Formula & Space group & Case & Functional & Remark & Result \\
\hline
KO$_8$V$_3$ & No. 11 & - & r2SCAN meta-GGA & - & field gradient Vzz (K) -2.35 ×10²¹ V/m²; field gradient's asymmetry (K) 0.38; quadrupole coupling size (K) 3.43 MHz; highest NQR line (K) 1.76 MHz \\
BaO$_8$P$_2$Th & No. 15 & at 600 kelvin & r2SCAN meta-GGA & - & cubic forces at classical thermal displacements percent of harmonic 18; four phonon percent of heat carrying phonons scattering 20; tunnelling percent of conductivity 44 \\
Ag$_2$F$_8$Zn$_3$ & No. 12 & Li incorporated on the Zn sublattice (LiZn), 2a site at (0, 0, 0) & DD-RSH-CAM & further charges may be stable & transition level above valence band (0/-1) 2.83 eV; transition level below conduction band (0/-1) 4.18 eV \\
Sr3La2Sb4 & P21/c & - & r2SCAN meta-GGA & - & net magnetic moment 0.00 μB/atom \\